Calculated properties

- amorphous InGaZnO (atomic ratio In:Ga:Zn:O = 14.3:14.3:14.3:57.1), Au_i: DFT-HSE06 (remark: this method missed its lab check; a learned potential made the glass; often inside a band) spread (1σ) across sites of the vertical defect level above E_v for charge +2 to +3 0.36 eV